Calculated properties

crystal & symmetry & case & theory & remark & result \\
\hline
Ag2CdSiSSe3 & Cm, No. 8 & +2% biaxial strain in the (001) plane, other dimensions held & DFT-r2SCAN & - & lowest Γ-point phonon frequency excluding acoustic modes (imaginary reported as negative) 33.96 cm-1 \\
C10H10AuCl5N2 & Ibam & - & r2SCAN+rVV10 & - & average QTAIM charge of N -1.37 e; average QTAIM charge of H 0.23 e; average QTAIM charge of Au 0.85 e; average QTAIM charge of C 0.21 e; average QTAIM charge of Cl -0.49 e \\
zinc-blende GeSi & F-43m & Rh on Si's site & r2SCAN, against HSE06's band edges & - & depth of the donor charge transition level from the CBM 0.73 eV; acceptor ionization energy ΔEA from the valence band edge 0.74 eV; deepest defect level measured from the nearest band edge 0.37 eV \\
ordered Hf0.5Zr0.5O2 & Pc, No. 7 & nearest-neighbor La_Zr–Ta_Hf pair, an ordered alloy & PBE0 & the host may rearrange around La_Zr–Ta_Hf(+2) & (+2/+1) level relative to the valence band maximum 0.79 eV \\
I41/a NbO2(100) on I41/amd ZrSiO4(100) & - & - & r2SCAN+rVV10 with HSE06 band edges & - & Ev(film) - Ev(substrate) 4.01 eV; Ec(film) - Ec(substrate) -0.968 eV \\
CuCr3(PO4)4 & Pm, No. 6 & - & r2SCAN+U & - & band gap pressure coefficient -18.9 meV/GPa; calculated band gap volume deformation potential 1.58 eV; calculated direct band gap deformation potential ∂Eg,dir/∂ln V 1.58 eV; volume scaling exponent of the magnetic moment -0.05; inverse volume compressibility 83.9 GPa \\
Hf4AuZnC2 & P-6m2 & - & DFT-r2SCAN & - & volume 16 Å³ per atom \\
Au2O(SeO3)2 & Pba2, No. 32 & - & the Bethe-Salpeter equation (on r2SCAN's bands) & - & Eb^BSE (lowest singlet exciton) 1.106 eV; exciton singlet–triplet splitting 377.3 meV; E(first non-dark singlet) − E(S1) 0.000 meV \\
Cu2ZnSnSe4(100)/Si(110) & - & - & r2SCAN+rVV10 with HSE06 band edges & - & Ev(film) - Ev(substrate) -0.0160 eV; Ec(film) - Ec(substrate) -0.369 eV \\
amorphous Ga2O3 & - & Au on Ga's site, mean over sites, Fermi level at the valence band's top, against fcc Au and α-Ga & DFT-r2SCAN & the same calculation in HSE06 failed its lab check; a learned potential made the glass & ΔEf (charge state +1) 5.33 eV; ΔEf (charge state 0) 5.66 eV; ΔEf (charge state -1) 7.50 eV; ΔEf (charge state -2) 9.39 eV \\
Ca5Pb3 & P63/mcm & - & DFT-r2SCAN & - & resistivity × MFP, worst axis 70.5 ×10⁻¹⁶ Ω m² \\
Sr3Mn2FeO9 (strontium manganese iron oxide) & P-3m1, No. 164 & - & r2SCAN+U & - & volume scaling exponent of the magnetic moment 0.18; inverse volume compressibility 173 GPa \\